Calculated properties

orthorhombic Zn₂Co₄Fe (space group Cmmm) / r2SCAN / nearest neighbours (Co–Co) 2.39 Å / nearest neighbours (Fe–Co) 2.45 Å / nearest neighbours (Co–Zn) 2.53 Å
AgTeS2O8 (space group C2/m) / r2SCAN+rVV10 / nearest neighbours (S–O) 1.44 Å / nearest neighbours (Te–O) 2.22 Å / nearest neighbours (Ag–O) 2.49 Å
Pb2ZrF8 (space group Pnma) / r2SCAN / nearest neighbours (Zr–F) 2.04 Å / nearest neighbours (Pb–F) 2.42 Å
FrNpSe3 (space group Pm-3m) / r2SCAN+rVV10 / nearest neighbours (Np–Se) 2.75 Å / nearest neighbours (Fr–Se) 3.89 Å